With HSE06, we obtain for PbAl2TiO6 [C2/c] a shortest distance between two atoms of 1.794 Å.